DFT results

Sr2NiBiN [P4/mmm, #123] by r2SCAN → highest nuclear quadrupole resonance frequency of nitrogen 1.45 MHz
Y2ZrInO [P4/mmm, #123] by r2SCAN → highest nuclear quadrupole resonance frequency of oxygen 0.383 MHz